Computed values

When Rh5V2Si (Pbam, No. 55) is calculated with r²SCAN, the energy above the hull (EAH) is 0.0 meV/atom, the E_coh is 5.75 eV/atom, the DOS at the Fermi level is 0.76 per eV per atom, the bare electronic specific heat coefficient γ is 14.32 mJ/(mol K²) and the crystallographic density Dx is 10.03 g/cc.

We ran r²SCAN on Zn2PtCa (Cmcm, No. 63) and found that its energy above the hull (EAH) is 26 meV/atom, its E_coh is 3.33 eV/atom, its DOS at the Fermi level is 0.50 per eV per atom, its bare electronic specific heat coefficient γ is 4.68 mJ/(mol K²), its crystallographic density Dx is 8.05 g/cc and its formation energy E_f calculated with spin–orbit coupling (SOC) is -0.637 eV/atom.

We ran r²SCAN on SnCu5 (F-43m, No. 216) and found that its energy above the hull (EAH) is 89 meV/atom, its E_coh is 3.70 eV/atom, its DOS at the Fermi level is 0.41 per eV per atom, its bare electronic specific heat coefficient γ is 5.76 mJ/(mol K²), its crystallographic density Dx is 9.04 g/cc and its formation energy E_f calculated with spin–orbit coupling (SOC) is 0.091 eV/atom.

When AuPt5Y6 (Cmmm, No. 65) is calculated with r²SCAN, the energy above the hull (EAH) is 74 meV/atom, the E_coh is 5.93 eV/atom, the DOS at the Fermi level is 0.54 per eV per atom, the bare electronic specific heat coefficient γ is 15.4 mJ/(mol K²), the crystallographic density Dx is 11.03 g/cc and the formation energy E_f calculated with spin–orbit coupling (SOC) is -1.190 eV/atom.

We ran r²SCAN on PdZn2Na3O6 (C2/m, No. 12) and found that its energy above the hull (EAH) is 18 meV/atom, its E_coh is 3.63 eV/atom, its DOS at the Fermi level is 0.61 per eV per atom, its bare electronic specific heat coefficient γ is 17.2 mJ/(mol K²) and its crystallographic density Dx is 5.20 g/cc.

We ran r²SCAN on RhPuP (P6_3/mmc, No. 194) and found that its energy above the hull (EAH) is 0.0 meV/atom, its E_coh is 5.23 eV/atom, its DOS at the Fermi level is 0.60 per eV per atom, its bare electronic specific heat coefficient γ is 4.23 mJ/(mol K²), its crystallographic density Dx is 11.22 g/cc and its formation energy E_f calculated with spin–orbit coupling (SOC) is -1.225 eV/atom.

Experimentally, UPb (I41/amd) has a density of 13.27 g/cm³ (tetragonal, related to α-ThSi2, X-ray density, X-ray powder diffraction). Experimentally, UPb (phase not stated) has a formation enthalpy of -37.6 kJ/mol (298 K). When UPb (I41/amd) is calculated with r²SCAN, the energy above the hull (EAH) is 87 meV/atom, the E_coh is 4.20 eV/atom, the DOS at the Fermi level is 0.98 per eV per atom, the bare electronic specific heat coefficient γ is 4.64 mJ/(mol K²), the crystallographic density Dx is 12.59 g/cc and the formation energy E_f calculated with spin–orbit coupling (SOC) is -0.062 eV/atom.

When ZnPd6As2 (C2/m, No. 12) is calculated with r²SCAN, the energy above the hull (EAH) is 116 meV/atom, the E_coh is 3.84 eV/atom, the DOS at the Fermi level is 0.41 per eV per atom, the bare electronic specific heat coefficient γ is 8.64 mJ/(mol K²) and the crystallographic density Dx is 10.44 g/cc.

When Pd4NiMo (P2/m, No. 10) is calculated with r²SCAN, the energy above the hull (EAH) is 72 meV/atom, the E_coh is 4.46 eV/atom, the DOS at the Fermi level is 0.83 per eV per atom, the bare electronic specific heat coefficient γ is 11.76 mJ/(mol K²) and the crystallographic density Dx is 11.28 g/cc.

We ran r²SCAN on Al3Co2Fe (P4/mmm, No. 123) and found that its energy above the hull (EAH) is 12 meV/atom, its E_coh is 4.58 eV/atom, its DOS at the Fermi level is 0.22 per eV per atom, its bare electronic specific heat coefficient γ is 3.06 mJ/(mol K²) and its crystallographic density Dx is 5.99 g/cc.

We ran r²SCAN on SrCaPdPt (Amm2) and found that its energy above the hull (EAH) is 43 meV/atom, its E_coh is 4.18 eV/atom, its DOS at the Fermi level is 0.19 per eV per atom, its bare electronic specific heat coefficient γ is 1.84 mJ/(mol K²), its crystallographic density Dx is 7.18 g/cc and its formation energy E_f calculated with spin–orbit coupling (SOC) is -0.732 eV/atom.

We ran r²SCAN on Pd2RhSc3 (P4/mmm, No. 123) and found that its energy above the hull (EAH) is 5 meV/atom, its E_coh is 5.25 eV/atom, its DOS at the Fermi level is 0.54 per eV per atom, its bare electronic specific heat coefficient γ is 7.68 mJ/(mol K²) and its crystallographic density Dx is 7.16 g/cc.

We ran r²SCAN on AuAgBa2 (Pmc2_1, No. 26) and found that its energy above the hull (EAH) is 0.0 meV/atom, its E_coh is 3.12 eV/atom, its DOS at the Fermi level is 0.63 per eV per atom, its bare electronic specific heat coefficient γ is 5.96 mJ/(mol K²), its crystallographic density Dx is 6.93 g/cc and its formation energy E_f calculated with spin–orbit coupling (SOC) is -0.526 eV/atom.

When CuIrRhTa (F-43m, No. 216) is calculated with r²SCAN, the energy above the hull (EAH) is 26 meV/atom, the E_coh is 6.59 eV/atom, the DOS at the Fermi level is 0.16 per eV per atom, the bare electronic specific heat coefficient γ is 1.48 mJ/(mol K²), the crystallographic density Dx is 15.62 g/cc and the formation energy E_f calculated with spin–orbit coupling (SOC) is -0.492 eV/atom.

When Mn4ZnS8 (F-43m, No. 216) is calculated with r²SCAN, the energy above the hull (EAH) is 32 meV/atom, the E_coh is 3.76 eV/atom, the DOS at the Fermi level is 0.33 per eV per atom, the bare electronic specific heat coefficient γ is 10.0 mJ/(mol K²) and the crystallographic density Dx is 3.71 g/cc.

When TiNb4Zn (P4/mmm) is calculated with r²SCAN, the energy above the hull (EAH) is 100 meV/atom, the E_coh is 5.30 eV/atom, the DOS at the Fermi level is 1.28 per eV per atom, the bare electronic specific heat coefficient γ is 18.12 mJ/(mol K²) and the crystallographic density Dx is 7.80 g/cc.

When Y2Pt3GaSn4 (P-4m2) is calculated with r²SCAN, the energy above the hull (EAH) is 145 meV/atom, the E_coh is 4.84 eV/atom, the DOS at the Fermi level is 0.24 per eV per atom, the bare electronic specific heat coefficient γ is 5.6 mJ/(mol K²), the crystallographic density Dx is 10.02 g/cc and the formation energy E_f calculated with spin–orbit coupling (SOC) is -0.709 eV/atom.

We ran r²SCAN+U on Nb2Ti5O14 (Cmmm, No. 65) and found that its energy above the hull (EAH) is 7 meV/atom, its DOS at the Fermi level is 0.14 per eV per atom, its bare electronic specific heat coefficient γ is 6.9 mJ/(mol K²) and its crystallographic density Dx is 4.69 g/cc.

When Ca3Pd6PtB2 (R-3m) is calculated with r²SCAN, the energy above the hull (EAH) is 28 meV/atom, the E_coh is 4.77 eV/atom, the DOS at the Fermi level is 0.18 per eV per atom, the bare electronic specific heat coefficient γ is 5.0 mJ/(mol K²), the crystallographic density Dx is 8.18 g/cc and the formation energy E_f calculated with spin–orbit coupling (SOC) is -0.686 eV/atom.

We ran r²SCAN on SrNi4Sn6 (I-42m) and found that its energy above the hull (EAH) is 95 meV/atom, its E_coh is 3.86 eV/atom, its DOS at the Fermi level is 0.54 per eV per atom, its bare electronic specific heat coefficient γ is 14.0 mJ/(mol K²), its crystallographic density Dx is 7.83 g/cc and its formation energy E_f calculated with spin–orbit coupling (SOC) is -0.221 eV/atom.

When Sc2RhAg (Fm-3m) is calculated with r²SCAN, the energy above the hull (EAH) is 47 meV/atom, the E_coh is 4.71 eV/atom, the DOS at the Fermi level is 0.62 per eV per atom, the bare electronic specific heat coefficient γ is 5.88 mJ/(mol K²) and the crystallographic density Dx is 6.89 g/cc.

When SnRuLa (Pnma, No. 62) is calculated with r²SCAN, the energy above the hull (EAH) is 42 meV/atom, the E_coh is 5.08 eV/atom, the DOS at the Fermi level is 0.61 per eV per atom, the bare electronic specific heat coefficient γ is 4.32 mJ/(mol K²), the crystallographic density Dx is 8.51 g/cc and the formation energy E_f calculated with spin–orbit coupling (SOC) is -0.585 eV/atom.

When Mn2AgTl3Se6 (C2/m, No. 12) is calculated with r²SCAN, the energy above the hull (EAH) is 40 meV/atom, the E_coh is 3.06 eV/atom, the DOS at the Fermi level is 0.45 per eV per atom, the bare electronic specific heat coefficient γ is 12.6 mJ/(mol K²), the crystallographic density Dx is 7.53 g/cc and the formation energy E_f calculated with spin–orbit coupling (SOC) is -0.471 eV/atom.

We ran r²SCAN on ZnAl (P4/nmm) and found that its energy above the hull (EAH) is 22 meV/atom, its E_coh is 2.51 eV/atom, its DOS at the Fermi level is 0.27 per eV per atom, its bare electronic specific heat coefficient γ is 1.30 mJ/(mol K²) and its crystallographic density Dx is 5.06 g/cc.